Simulation summary

Calculations on BABF [P63/m, No. 176] with an estimate of Ce³⁺'s light (r2SCAN+U ΔSCF and a learned potential's force constants, scaled to measurement) yield an estimated Ce³⁺ 5d→4f emission energy of 4.72 eV.
Calculations on a neutral Ba vacancy in Ba2MgB6O12 [R-3] (Ba-rich) with r2SCAN yield an E_form of 11.65 eV.